{"formula": "Rb3CeSc2Se6", "sg": "No. 12", "xc": "r²SCAN+rVV10", "E above hull [meV/atom]": 18, "E_coh per atom [eV per atom]": 4.52, "density [g/cm^3]": 4.57}
{"formula": "Cs2RbZrCl6", "sg": "No. 166", "xc": "r²SCAN+rVV10", "E above hull [meV/atom]": 65, "E_coh per atom [eV per atom]": 3.87, "density [g/cm^3]": 3.15}
{"formula": "CsTl2WCl8", "sg": "P2/m", "xc": "r²SCAN+U+rVV10", "E above hull [meV/atom]": 108, "density [g/cm^3]": 4.54}
{"formula": "CaZn2(BO3)2", "sg": "P-3", "xc": "r²SCAN+rVV10", "E above hull [meV/atom]": 122, "E_coh per atom [eV per atom]": 5.58, "density [g/cm^3]": 3.72}
{"formula": "RaTiF6", "sg": "No. 166", "xc": "r2SCAN", "E above hull [meV/atom]": 0.0, "E_coh per atom [eV per atom]": 5.38, "density [g/cm^3]": 5.33, "formation energy E_f calculated with spin–orbit coupling (SOC) [eV per atom]": -3.951}
{"formula": "Sr2IF3", "sg": "No. 12", "xc": "r2SCAN", "E above hull [meV/atom]": 57, "E_coh per atom [eV per atom]": 4.88, "density [g/cm^3]": 4.51, "formation energy E_f calculated with spin–orbit coupling (SOC) [eV per atom]": -3.631}
{"formula": "GaAlS3", "sg": "No. 9", "xc": "r2SCAN", "E above hull [meV/atom]": 10, "E_coh per atom [eV per atom]": 4.08, "density [g/cm^3]": 2.92}
{"formula": "bismuth disulfide (BiS2)", "sg": "No. 12", "xc": "r²SCAN+rVV10", "E above hull [meV/atom]": 11, "E_coh per atom [eV per atom]": 3.27, "density [g/cm^3]": 6.29, "formation energy E_f calculated with spin–orbit coupling (SOC) [eV per atom]": -0.268}
{"formula": "iron tetraphosphide (FeP4)", "sg": "No. 15", "xc": "r2SCAN", "E above hull [meV/atom]": 0.0, "E_coh per atom [eV per atom]": 3.99, "density [g/cm^3]": 4.12, "observed": "FeP4 (monoclinic, P21/c): density 4.133 g/cm³"}
{"formula": "ScGa2Br5", "sg": "No. 15", "xc": "r²SCAN+rVV10", "E above hull [meV/atom]": 87, "E_coh per atom [eV per atom]": 3.42, "density [g/cm^3]": 4.22}
{"formula": "CaTiF5", "sg": "C2/c", "xc": "r²SCAN+U", "E above hull [meV/atom]": 0.0, "density [g/cm^3]": 2.90}
{"formula": "TlVCl6", "sg": "R-3", "xc": "r²SCAN+rVV10", "E above hull [meV/atom]": 45, "E_coh per atom [eV per atom]": 3.17, "density [g/cm^3]": 4.05, "formation energy E_f calculated with spin–orbit coupling (SOC) [eV per atom]": -1.253}